Mo2O3 (R-3c) by r2SCAN+U -> bulk modulus 196 GPa
LiPbInO4 (Imma) by r2SCAN+rVV10 -> bulk modulus 95 GPa
MnCuPo2 (P4/nmm) by r2SCAN -> bulk modulus 16 GPa
ScHf4Co5 (P4/mmm) by r2SCAN -> bulk modulus 141 GPa
superfluorous phase B (Mg10Si3O14F4) by r2SCAN -> bulk modulus 153 GPa
MnZn (P4/mmm), using the MnAl cell parameters by PBEsol -> bulk modulus 117 GPa
Sc2Zn3Ga (Pmm2) by r2SCAN -> bulk modulus 89 GPa
Sc2PtSi (Amm2) by r2SCAN -> bulk modulus 115 GPa